Simulation summary

anatase titanium dioxide was studied in r²SCAN, where its ⟨V_Bader⟩(Ti) equals 6.9 Å3 and its ⟨V_Bader⟩(O) equals 13.7 Å3.
In2Y2Ba (P4/mbm, tetragonal) was studied in r²SCAN, where its ⟨V_Bader⟩(Ba) equals 30.2 Å3, its ⟨V_Bader⟩(Y) equals 20.5 Å3 and its ⟨V_Bader⟩(In) equals 41.8 Å3.
Ga2Zr4CN (P-3m1, trigonal) was studied in r²SCAN, where its ⟨V_Bader⟩(Zr) equals 14.1 Å3, its ⟨V_Bader⟩(Ga) equals 24.5 Å3, its ⟨V_Bader⟩(C) equals 14.4 Å3 and its ⟨V_Bader⟩(N) equals 12.7 Å3.
ZnCuP (C2, monoclinic) was studied in r²SCAN, where its ⟨V_Bader⟩(Cu) equals 13.2 Å3, its ⟨V_Bader⟩(Zn) equals 13.2 Å3 and its ⟨V_Bader⟩(P) equals 20.2 Å3.